Computed values

| Compound | Symmetry | System | Functional | Remark | Result |
|---|---|---|---|---|---|
| YMg4Ga2 | Cmmm | - | r²SCAN | - | bulk modulus B0 54 GPa |
| InAlGa₂Cu₄Pd₄Zr₄ | I4̄2m, no. 121 | - | r²SCAN | - | volume per atom 16.1 Å3/atom |
| AuRbF₆ | R3̄, no. 148 | - | r²SCAN shifted to the HSE06 gap | - | real part of the refractive index at 589 nm with the electric field perpendicular to c 1.70; real part of the refractive index for E ∥ c at 589 nm 1.73 |
| Sn₂Zn₂As₃P | C2, no. 5 | Li dopant on a Zn site | r²SCAN+rVV10 with HSE06 band edges | - | (0/-) thermodynamic transition level above the valence band edge 0.02 eV; (0/-) thermodynamic transition level below the conduction band edge 0.95 eV |
| TiTe | P6₃/mmc, no. 194 | j: 0.28, double counting: fixed, bands: r2scan, kelvin: 600 | r²SCAN+DMFT at 600 K with J = 0.28 eV and a fixed double counting | - | spectral weight on magnetic ions normalised to the total at the poorer edge of the DMFT energy gap, assigned 0 if there is no gap or a broad band sets it 0.00 % |
| HgC₄N₂H₄Br₂ | Imma, no. 74 | - | r²SCAN+rVV10 | - | bulk modulus B0 17 GPa |
| BiNiO₅As | P1̄, no. 2 | absolute temperature 300 K | r²SCAN+U | - | wavenumber below which vibrational modes carry 50% of the heat current 41 cm^-1; wavenumber below which vibrational modes carry 90% of the heat current 141 cm^-1 |
| AlSb(110) (F4̄3m) on InGaSb₂(112) (P4̄m2) [zincblende (110)] | - | - | r²SCAN+rVV10 with dielectric-dependent hybrid r²SCAN band edges | not checked against measurements | VBO (film relative to the substrate) -0.66 eV; CBO (film relative to the substrate) 0.96 eV |
| ReNiBaO₆ | C2, no. 5 | - | HSE06 | - | computed band gap 2.55 eV |
| In₆N₂PAs₃ | P3m1, no. 156 | - | MACE-MPA-0 (machine-learned potential) | - | lowest optical phonon frequency at Γ (imaginary shown as negative) 26.24 cm^-1 |
| amorphous O-Lu (40 at.% Lu, balance O) | - | - | r²SCAN+rVV10 | a learned potential made the glass; this method failed its lab check; its conductivities tend to be low | thermal conductivity at 600 K from Allen-Feldman theory 0.819 W m-1 K-1 |
| Mo₂AlLiO₈ | P1̄, no. 2 | - | r²SCAN | - | distance between the nearest molybdenum and oxygen atoms 1.71 Å; distance between the nearest aluminum and oxygen atoms 1.86 Å; distance between the nearest lithium and oxygen atoms 1.95 Å |
| Ta8W | I4/mmm | - | r²SCAN | - | average atomic basin volume of tantalum from Bader analysis 17.5 Å3; average atomic basin volume of tungsten from Bader analysis 19.9 Å3 |
| VP₂O₇ | C2/c, no. 15 | - | HSE06 | - | maximum absolute local magnetic moment on V (atomic-sphere integration) 0.72 μ_B; maximum absolute local magnetic moment on O (atomic-sphere integration) 0.12 μ_B |
| Ga₄Au₃CuLa₂ | P4̄m2, no. 115 | - | r²SCAN | - | DOS at EF 0.54 per eV per atom |
| Sm2TiO5 | Pnma | - | r²SCAN | - | constant-volume specific heat capacity at 298 K 0.363 kJ/(kg K) |